DFT results

formula & symmetry & functional & result \\
\hline
Ti$_3$Ni$_3$Si$_2$Ge & #174 & DFT (PBEsol) & unit cell volume 117.0 Å³; number of atoms in the cell 9; volume per atom 13.00 Å³ \\
tetragonal scheelite LuNbO$_4$ & - & BLYP & unit cell volume 305.5 Å³; number of atoms in the cell 24 \\
RhNi$_2$Ag$_3$ & #123 & DFT (r2SCAN) & unit cell volume 86.28 Å³; number of atoms in the cell 6; volume per atom 14.38 Å³ \\
Cu2TiN2 & P-3m1 & DFT (r2SCAN) & unit cell volume 50.56 Å³; number of atoms in the cell 5 \\
AuCN & P6mm & rev-vdW-DF2 & unit cell volume 50.04 Å³; number of formula units Z 1; volume per atom 16.68 Å³ \\
KSr$_2$Ca$_2$N$_2$ClF$_2$ & #160 & DFT (r2SCAN) & unit cell volume (hexagonal axes, 30 atoms) 567.3 Å³ \\
Re$_5$Co & #65 & DFT (r2SCAN) & unit cell volume (Z = 2) 167.9 Å³ \\
LaZnSn$_2$ & #139 & DFT (r2SCAN) & unit cell volume (16 atoms) 412.5 Å³ \\
MgPtAl$_2$ & #63 & DFT (r2SCAN) & unit cell volume (16 atoms) 274.7 Å³ \\
InSb & - & r²SCAN+rVV10 & unit cell volume (8 atoms) 277.4 Å³; volume per atom 34.67 Å³ \\
Sr$_2$LiAl$_7$ & #115 & hybrid DFT (HSE06) & unit cell volume (Z = 1) 222.9 Å³ \\
PtS$_2$ & #164 & GFN1-xTB (tight binding) & unit cell volume (Z = 1) 48.41 Å³ \\